{"formula": "a-TiSiOx (Ti:Si = 62:38)", "xc": "r2SCAN with HSE06's shift", "remark": "a learned potential made the glass", "calculated Tauc gap [eV]": 4.389, "refractive index at 633 nm": 1.941}
{"formula": "Co15Fe8Ti8", "sg": "F-43m, #216", "case": "(100) slab", "xc": "r2SCAN meta-GGA", "surface energy [J/m²]": 2.68}
{"formula": "CuCeBaSeS2", "sg": "Cmcm, #63", "xc": "r2SCAN+rVV10 shifted to the HSE06 gap", "refractive index at long wavelengths": 2.28, "electronic permittivity": 5.19, "refractive index at 589 nm": 2.37, "birefringence at long wavelengths": 0.087, "birefringence at 589 nm": 0.105, "onset of direct absorption at 1 per μm [eV]": 2.99}
{"formula": "PtSeTe", "sg": "P-3m1, #164", "case": "uniaxially strained by -1.5% along [1-100]", "xc": "rVV10", "volume [Å³ per atom]": 23.9}
{"formula": "La8AuSn2", "sg": "C2/m", "xc": "r2SCAN meta-GGA", "elastic constant (C46) [GPa]": 0.7}
{"formula": "BiTlRb2", "sg": "P2_1/m, #11", "xc": "r2SCAN shifted to the HSE06 gap + spin-orbit coupling", "calculated onset above band gap [eV]": 0.01, "onset of direct absorption at 10 per μm [eV]": 1.11, "direct absorption at 589 nm [per μm]": 31, "efficiency of an ideal solar cell 0.5 μm thick by direct absorption [%]": 5.2}
{"formula": "CuAu2GeSe4", "sg": "I-4", "xc": "r2SCAN meta-GGA", "wavelength (dip in reflectance) [nm]": 570, "reflectance (dip in reflectance) [%]": 20}
{"formula": "Nb5Ru6Ge", "sg": "Immm", "xc": "r2SCAN meta-GGA", "resistivity times mean free path along worst axis [×10⁻¹⁶ Ω m²]": 22.1}
{"formula": "ZnBeSi2P4", "sg": "I-4, #82", "xc": "DFT (PBEsol)", "calculated smallest direct gap [eV]": 1.160}
{"formula": "pyrochlore lanthanum zirconate", "case": "interstitial oxygen (O(i)), at the chemical potential limit most favorable to the defect", "xc": "r2SCAN with HSE06 band edges", "formation energy with Fermi level in mid gap [eV]": -0.72}
{"formula": "Im-3m Mo(110) on P-62m NaO(10-10)", "xc": "r2SCAN+rVV10", "remark": "this method failed a lab check: work of separation", "work of separation [J/m²]": 3.84}
{"formula": "ilmenite-type magnesium metagermanate", "case": "(10-11) slab, film thickness 4.1 Å", "xc": "r2SCAN meta-GGA", "surface electron affinity [eV]": 2.09}
{"formula": "strontium tellurite", "sg": "P2_1/c, #14", "xc": "r2SCAN meta-GGA", "elastic constant (C46) [GPa]": -2.8}
{"formula": "thorium oxytelluride", "sg": "P4/nmm, #129", "xc": "r2SCAN meta-GGA", "electron Frohlich coupling": 1.18, "electron polaron binding [meV]": 42, "electron polaron mass [m_e]": 0.62, "hole Frohlich coupling": 1.13, "hole polaron binding [meV]": 40, "hole polaron mass [m_e]": 0.58}
{"formula": "TlBaPS4", "sg": "P21/m", "xc": "r2SCAN+rVV10", "mean Bader basin volume (Tl) [Å³]": 31.4, "mean Bader basin volume (Ba) [Å³]": 26.0, "mean Bader basin volume (P) [Å³]": 9.9, "mean Bader basin volume (S) [Å³]": 29.8}
{"formula": "hexagonal InGaO3", "sg": "P63/mmc", "case": "Lu substituting for In, 1 in 6", "xc": "DFT-LDA", "remark": "doubtful: it includes the strain energy of another functional's geometry", "substitution energy [eV]": -4.67}
{"formula": "Sn2BaF6", "sg": "C2/c, #15", "xc": "r2SCAN meta-GGA", "elastic constant (C46) [GPa]": 3.1}
{"formula": "BiPr3Te2", "sg": "Cmmm, #65", "xc": "r2SCAN, with independent particles", "film's extinction coefficient k at 365 nm": 1.39, "film's refractive index n at 365 nm": 2.76}
{"formula": "Si0.46875Ge0.53125/Ge on Ge(001)", "xc": "HSE06 + spin-orbit coupling", "electron barrier from the first layer into the second [eV]": 0.305, "hole barrier from the first layer into the second [eV]": -0.270, "calculated first layer's gap [eV]": 0.681, "calculated second layer's gap [eV]": 0.716}
{"formula": "PdAg2Cs2Br6", "sg": "C2/m, #12", "xc": "r2SCAN+rVV10", "volume [Å³ per atom]": 31.8}
{"formula": "BaSnWO6", "sg": "P312", "xc": "HSE06 hybrid DFT", "formation energy [eV per atom]": -2.25}
{"formula": "Sr5Ge2Bi2", "sg": "Cmce, #64", "xc": "r2SCAN+rVV10", "quadrupole coupling size (Bi) [MHz]": 94.8, "highest NQR line (Bi) [MHz]": 15.4}
{"formula": "IrBaSbO6", "sg": "P312, #149", "xc": "r2SCAN and HSE06", "highest polar longitudinal frequency [cm-1]": 686}
{"formula": "BeLiCsCl4", "sg": "P2_1/m, #11", "xc": "r2SCAN+rVV10", "electron mass (along b) [m_e]": 0.41, "electron mass (at 19° from [101]) [m_e]": 0.42, "electron mass (at 8° from [10−1]) [m_e]": 0.44}